Computed values

Ba2Cl6Zn in P2_1, no. 4; r2SCAN; net magnetic moment: 0.00 μB per formula unit
CTeZr2 in R3m, no. 160; r2SCAN; net magnetic moment: 0.00 μB per formula unit
Co3Ni2Pt in I4_1/amd, no. 141; PBEsol (remark: another spin order may be lower); net magnetic moment: 6.81 μB per formula unit
Ca2N4SrW in Pbca, no. 61; r2SCAN; net magnetic moment: 0.00 μB per formula unit
Li2O3Th in Immm, no. 71; r2SCAN; net magnetic moment: 0.00 μB per formula unit
vanadium oxyphosphate (VO(PO4)) in C2/m, no. 12; r2SCAN+rVV10; net magnetic moment: 0.00 μB per formula unit
C5CrSi3Ti in P3m1, no. 156; HSE06 (remark: another spin order may be lower); net magnetic moment: 2.0 μB per formula unit
MnO4Pd in P2_1/c, no. 14; r2SCAN+U; net magnetic moment: 0.00 μB per formula unit